K3H2Cl (P-3m1) was studied in PBEsol, where its theoretical direct band gap equals 3.711 eV. C7H10O5 (P1) (at 2 GPa) was studied in PBEsol+D3(BJ), where its theoretical direct band gap equals 4.675 eV.